Computed values

AlBP2 (R3m), -0.5% biaxial strain in the (11-20) plane | PBEsol on HSE06 bands+SOC | 300 K electron mobility, perpendicular to the plane of strain: 461.4 cm² V⁻¹ s⁻¹